RbTlO2 (R-3m), holes | r2SCAN + spin-orbit coupling (remark: The undoped crystal's own electrons and holes change the coefficient by 10 μV/K or more up to 10¹⁸ per cm³ at 900 K, and the second set's often at heavier doping and lower temperature too. Those values hang on the gap, and on giving electrons and holes the same relaxation time. r2SCAN usually makes a gap too narrow. HSE06 gives these bands a gap of 2.02 eV) | peak thermoelectric power factor per relaxation time at 300 K: 42 ×10¹⁰ W/(m K² s) | peak thermoelectric power factor per relaxation time at 600 K: 62 ×10¹⁰ W/(m K² s) | peak thermoelectric power factor per relaxation time at 900 K: 66 ×10¹⁰ W/(m K² s)
Ga2Al2As2O9 (Pbam), holes | r2SCAN + spin-orbit coupling | peak thermoelectric power factor per relaxation time at 300 K: 21 ×10¹⁰ W/(m K² s) | peak thermoelectric power factor per relaxation time at 600 K: 28 ×10¹⁰ W/(m K² s) | peak thermoelectric power factor per relaxation time at 900 K: 28 ×10¹⁰ W/(m K² s)
Hf₃Pt₄Bi₂Sb₂ (I4̄2m, no. 121), electrons | r2SCAN + spin-orbit coupling (remark: The undoped crystal's own electrons and holes change the coefficient by 10 μV/K or more up to 10¹⁸ per cm³ at 600 K and up to 10¹⁹ at 900 K, and the second set's often at heavier doping and lower temperature too. Those values hang on the gap, and on giving electrons and holes the same relaxation time. HSE06 gives these bands a gap of 0.71 eV) | peak thermoelectric power factor per relaxation time at 300 K for a thermopower magnitude of 100 μV/K or more: 3.2 ×10¹⁰ W/(m K² s) | peak thermoelectric power factor per relaxation time at 600 K for a thermopower magnitude of 100 μV/K or more: 8.6 ×10¹⁰ W/(m K² s) | peak thermoelectric power factor per relaxation time at 900 K for a thermopower magnitude of 100 μV/K or more: 23 ×10¹⁰ W/(m K² s)
AgCuAl₂S₄ (I4̄2m, no. 121), electrons | HSE06 + spin-orbit coupling | peak thermoelectric power factor per relaxation time at 900 K for a thermopower magnitude of 100 μV/K or more: 10 ×10¹⁰ W/(m K² s)
BiNbO₄ (C2/c, no. 15), electrons | r2SCAN + spin-orbit coupling | peak thermoelectric power factor per relaxation time at 300 K: 13 ×10¹⁰ W/(m K² s) | peak thermoelectric power factor per relaxation time at 600 K: 30 ×10¹⁰ W/(m K² s) | peak thermoelectric power factor per relaxation time at 900 K: 42 ×10¹⁰ W/(m K² s)
BaYS₂F (P4/mmm, no. 123), holes | r2SCAN + spin-orbit coupling | peak thermoelectric power factor per relaxation time at 300 K: 7.3 ×10¹⁰ W/(m K² s) | peak thermoelectric power factor per relaxation time at 600 K: 28 ×10¹⁰ W/(m K² s) | peak thermoelectric power factor per relaxation time at 900 K: 55 ×10¹⁰ W/(m K² s)
tetragonal TmAgTe₂, electrons | HSE | peak thermoelectric power factor per relaxation time at 300 K: 10 ×10¹⁰ W/(m K² s) | peak thermoelectric power factor per relaxation time at 600 K: 37 ×10¹⁰ W/(m K² s) | peak thermoelectric power factor per relaxation time at 900 K: 70 ×10¹⁰ W/(m K² s)
Mg2ZnSe2S (Cmc21), holes | r2SCAN + spin-orbit coupling | peak thermoelectric power factor per relaxation time at 300 K: 6.8 ×10¹⁰ W/(m K² s) | peak thermoelectric power factor per relaxation time at 600 K: 20 ×10¹⁰ W/(m K² s) | peak thermoelectric power factor per relaxation time at 900 K: 33 ×10¹⁰ W/(m K² s)